DFT results

When BaTaF7 in P2_1/m is calculated with r2SCAN, the Bader partial charge averaged over Ba sites is 1.79 e, the Bader partial charge averaged over Ta sites is 3.29 e and the Bader partial charge averaged over F sites is -0.73 e.

We ran r2SCAN on Sr2AgAu6Al in C2/m and found that its Bader partial charge averaged over Sr sites is 1.50 e, its Bader partial charge averaged over Ag sites is -0.06 e, its Bader partial charge averaged over Au sites is -0.81 e and its Bader partial charge averaged over Al sites is 1.93 e.

When LaNiIn in C2/m is calculated with r2SCAN, the Bader partial charge averaged over La sites is 1.28 e, the Bader partial charge averaged over Ni sites is -0.81 e and the Bader partial charge averaged over In sites is -0.47 e.

When VPd4Al in P4/mmm is calculated with r2SCAN, the Bader partial charge averaged over V sites is 1.10 e, the Bader partial charge averaged over Pd sites is -0.78 e and the Bader partial charge averaged over Al sites is 2.03 e.

When TaS2I2 in P-1 is calculated with r2SCAN+rVV10, the Bader partial charge averaged over Ta sites is 1.73 e, the Bader partial charge averaged over S sites is -0.41 e and the Bader partial charge averaged over I sites is -0.45 e.

We ran r2SCAN+rVV10 on Ca4ScTe5 in I4/mmm and found that its Bader partial charge averaged over Ca sites is 1.45 e, its Bader partial charge averaged over Sc sites is 1.58 e and its Bader partial charge averaged over Te sites is -1.48 e.

We ran r2SCAN on Y6Co2Bi in Immm and found that its Bader partial charge averaged over Y sites is 1.08 e, its Bader partial charge averaged over Co sites is -2.22 e and its Bader partial charge averaged over Bi sites is -2.07 e.

When MnRhSe2 in Pmm2 is calculated with r2SCAN+rVV10, the Bader partial charge averaged over Mn sites is 0.99 e, the Bader partial charge averaged over Rh sites is -0.08 e and the Bader partial charge averaged over Se sites is -0.46 e.

We ran r2SCAN on ZrNi6Si4 in P-6m2 and found that its Bader partial charge averaged over Zr sites is 1.70 e, its Bader partial charge averaged over Ni sites is -0.44 e and its Bader partial charge averaged over Si sites is 0.24 e.

When Rb2CdPuO6 in Fm-3m is calculated with r2SCAN, the Bader partial charge averaged over Rb sites is 0.86 e, the Bader partial charge averaged over Cd sites is 1.41 e, the Bader partial charge averaged over Pu sites is 2.73 e and the Bader partial charge averaged over O sites is -0.98 e.

We ran r2SCAN+rVV10 on Ba2Ni2Si in R-3m and found that its Bader partial charge averaged over Ba sites is 0.74 e, its Bader partial charge averaged over Ni sites is -0.57 e and its Bader partial charge averaged over Si sites is -0.22 e.

We ran r2SCAN on Pt2CuGe in Fmmm and found that its Bader partial charge averaged over Pt sites is -0.50 e, its Bader partial charge averaged over Cu sites is 0.36 e and its Bader partial charge averaged over Ge sites is 0.64 e.

When CeAuAl3 in I4mm is calculated with r2SCAN, the Bader partial charge averaged over Ce sites is 1.43 e, the Bader partial charge averaged over Au sites is -3.15 e and the Bader partial charge averaged over Al sites is 0.57 e.

When BaWN3 in P1 is calculated with r2SCAN, the Bader partial charge averaged over Ba sites is 1.54 e, the Bader partial charge averaged over W sites is 2.35 e and the Bader partial charge averaged over N sites is -1.30 e.

When MnPd12Au5 in C2/m is calculated with r2SCAN, the Bader partial charge averaged over Mn sites is 1.02 e, the Bader partial charge averaged over Pd sites is -0.02 e and the Bader partial charge averaged over Au sites is -0.16 e.

We ran r2SCAN+U on CaNiPd3O8 in R-3m and found that its Bader partial charge averaged over Ca sites is 1.65 e, its Bader partial charge averaged over Ni sites is 1.36 e, its Bader partial charge averaged over Pd sites is 1.45 e and its Bader partial charge averaged over O sites is -0.92 e.

We ran r2SCAN+rVV10 on BiSnS2Cl in C2/m and found that its Bader partial charge averaged over Bi sites is 1.38 e, its Bader partial charge averaged over Sn sites is 1.21 e, its Bader partial charge averaged over S sites is -0.94 e and its Bader partial charge averaged over Cl sites is -0.70 e.

When YGaAl in C2/m is calculated with r2SCAN, the Bader partial charge averaged over Y sites is 1.50 e, the Bader partial charge averaged over Ga sites is -1.71 e and the Bader partial charge averaged over Al sites is 0.22 e.

When Sr2Pt3ZnSi4 in P-4m2 is calculated with r2SCAN, the Bader partial charge averaged over Sr sites is 1.38 e, the Bader partial charge averaged over Pt sites is -1.67 e, the Bader partial charge averaged over Zn sites is 0.16 e and the Bader partial charge averaged over Si sites is 0.52 e.

We ran r2SCAN on SnSb3(PO4)4 in Pm and found that its Bader partial charge averaged over Sn sites is 2.06 e, its Bader partial charge averaged over Sb sites is 2.12 e, its Bader partial charge averaged over P sites is 3.88 e and its Bader partial charge averaged over O sites is -1.50 e.

We ran r2SCAN on La2MgIr3Sb4 in P-4m2 and found that its Bader partial charge averaged over La sites is 1.59 e, its Bader partial charge averaged over Mg sites is 1.58 e, its Bader partial charge averaged over Ir sites is -1.34 e and its Bader partial charge averaged over Sb sites is -0.18 e.

We ran r2SCAN+rVV10 on Sn2AsTe in R-3m and found that its Bader partial charge averaged over Sn sites is 0.69 e, its Bader partial charge averaged over As sites is -0.79 e and its Bader partial charge averaged over Te sites is -0.60 e.

We ran r2SCAN on MoNi6Al in P4/mmm and found that its Bader partial charge averaged over Mo sites is 0.78 e, its Bader partial charge averaged over Ni sites is -0.46 e and its Bader partial charge averaged over Al sites is 1.97 e.

We ran r2SCAN+rVV10 on Na2Sc2NpSe6 in C2/m and found that its Bader partial charge averaged over Na sites is 0.86 e, its Bader partial charge averaged over Sc sites is 1.81 e, its Bader partial charge averaged over Np sites is 1.90 e and its Bader partial charge averaged over Se sites is -1.21 e.

We ran r2SCAN on YRu2AlC in Cmcm and found that its Bader partial charge averaged over Y sites is 1.84 e, its Bader partial charge averaged over Ru sites is -1.19 e, its Bader partial charge averaged over Al sites is 1.69 e and its Bader partial charge averaged over C sites is -1.16 e.

When SrInF5 in C2/c is calculated with r2SCAN, the Bader partial charge averaged over Sr sites is 1.75 e, the Bader partial charge averaged over In sites is 2.22 e and the Bader partial charge averaged over F sites is -0.79 e.

When Sr3RuO6 in P1 is calculated with r2SCAN, the Bader partial charge averaged over Sr sites is 1.61 e, the Bader partial charge averaged over Ru sites is 2.24 e and the Bader partial charge averaged over O sites is -1.18 e.

When Rb2Ca2SbP in P4mm is calculated with r2SCAN+rVV10, the Bader partial charge averaged over Rb sites is 0.73 e, the Bader partial charge averaged over Ca sites is 1.37 e, the Bader partial charge averaged over Sb sites is -2.07 e and the Bader partial charge averaged over P sites is -2.13 e.

We ran r2SCAN on MnPd6Al5 in Cmmm and found that its Bader partial charge averaged over Mn sites is 0.86 e, its Bader partial charge averaged over Pd sites is -1.63 e and its Bader partial charge averaged over Al sites is 1.79 e.

We ran r2SCAN+rVV10 on Sr4SbAsBr2 in P2/m and found that its Bader partial charge averaged over Sr sites is 1.45 e, its Bader partial charge averaged over Sb sites is -1.97 e, its Bader partial charge averaged over As sites is -2.03 e and its Bader partial charge averaged over Br sites is -0.90 e.

We ran r2SCAN on Ra2GdOsO6 in Fm-3m and found that its Bader partial charge averaged over Ra sites is 1.61 e, its Bader partial charge averaged over Gd sites is 2.10 e, its Bader partial charge averaged over Os sites is 2.32 e and its Bader partial charge averaged over O sites is -1.28 e.

We ran r2SCAN on Sc2HfInC in P4/mmm and found that its Bader partial charge averaged over Sc sites is 1.52 e, its Bader partial charge averaged over Hf sites is 1.34 e, its Bader partial charge averaged over In sites is -1.99 e and its Bader partial charge averaged over C sites is -2.39 e.